{"formula": "S2Se5Sn4Te", "sg": "P3m1, No. 156", "xc": "HSE06", "remark": "doubtful: it includes the strain energy of another functional's geometry", "E_form [eV atom⁻¹]": -0.33}
{"formula": "CrRh2", "sg": "P6_3/mmc, No. 194", "xc": "r²SCAN", "E_form [eV atom⁻¹]": -0.02}
{"formula": "Sr4Bi2O", "sg": "I4/mmm", "xc": "PBEsol+D3", "E_form [eV atom⁻¹]": -1.69}
{"formula": "I4STl6", "sg": "P4/mnc, No. 128", "expt.": "formation enthalpy = -595.1 kJ/mol (298 K, EMF)", "xc": "r2SCAN-L", "E_form [eV atom⁻¹]": -0.70}
{"formula": "AgCuV10", "sg": "C2/m, No. 12", "xc": "LDA", "remark": "doubtful: it includes the strain energy of another functional's geometry", "E_form [eV atom⁻¹]": 0.12}
{"formula": "TlPO4", "sg": "I-4", "xc": "SevenNet-0 (machine-learned potential)", "remark": "doubtful: it relaxed to a cell whose proportions differ from the given one's by over 8%", "E_form [eV atom⁻¹]": -1.59}
{"formula": "V2MoGe6", "sg": "C222", "xc": "r²SCAN", "E_form [eV atom⁻¹]": -0.11}
{"formula": "Ba4CCaCu2O9", "sg": "Cmm2, No. 35", "xc": "r2SCAN+U+rVV10", "E_form [eV atom⁻¹]": -2.37}
{"formula": "WOBr4 (tungsten oxytetrabromide)", "sg": "I4/m, No. 87", "expt.": "WOBr4 (tetragonal, I4): formation enthalpy = -548 kJ/mol, or -0.947 eV/atom", "xc": "r2SCAN+rVV10", "E_form [eV atom⁻¹]": -0.99}
{"formula": "InSSb3Se5", "sg": "Cm, No. 8", "xc": "rVV10", "E_form [eV atom⁻¹]": -0.33}
{"formula": "MgSO4 (magnesium sulfate)", "sg": "I-4, No. 82", "expt.": "MgSO4 (orthorhombic): formation enthalpy = -1284.9 kJ/mol (298 K)", "xc": "r²SCAN", "E_form [eV atom⁻¹]": -2.06}
{"formula": "Cr4Ga", "sg": "I4/m, No. 87", "xc": "HSE06", "remark": "doubtful: it includes the strain energy of another functional's geometry", "E_form [eV atom⁻¹]": 0.83}
{"formula": "ScCrO2Cl2", "sg": "Pmm2", "xc": "r2SCAN+U+rVV10", "E_form [eV atom⁻¹]": -2.59}
{"formula": "Cl4Cs2InK", "sg": "P2/m, No. 10", "xc": "r²SCAN", "E_form [eV atom⁻¹]": -1.90}
{"formula": "Hg3SSe2TeZn", "sg": "Cm, No. 8", "xc": "HSE06", "E_form [eV atom⁻¹]": -0.40}
{"formula": "ZnAuF6", "sg": "R-3", "xc": "r²SCAN", "E_form [eV atom⁻¹]": -1.61}
{"formula": "Br4ClCs8H3", "sg": "R-3m, No. 166", "xc": "r2SCAN+rVV10", "E_form [eV atom⁻¹]": -1.39}
{"formula": "ZrSiO4", "sg": "I41/amd", "expt.": "formation enthalpy = -2034.2 kJ/mol (zircon, 298.15 K)", "xc": "SCAN", "E_form [eV atom⁻¹]": -3.46}
{"formula": "Au2CeSi2", "sg": "I4/mmm, No. 139", "xc": "r²SCAN", "E_form [eV atom⁻¹]": -0.64}
{"formula": "Hf2KNb2O12Sr3", "sg": "P-4m2, No. 115", "xc": "r²SCAN", "E_form [eV atom⁻¹]": -3.28}
{"formula": "CuIrTi6", "sg": "I4/mmm, No. 139", "xc": "r²SCAN", "E_form [eV atom⁻¹]": -0.32}
{"formula": "CGe2Si3", "sg": "I-4m2, No. 119", "xc": "r²SCAN", "E_form [eV atom⁻¹]": 0.28}
{"formula": "C5H10N2O2", "sg": "C2/c, No. 15", "xc": "rVV10", "E_form [eV atom⁻¹]": -0.26}
{"formula": "Cu2MoO7Se", "sg": "P2_1/c, No. 14", "xc": "r2SCAN+U+rVV10", "E_form [eV atom⁻¹]": -1.23}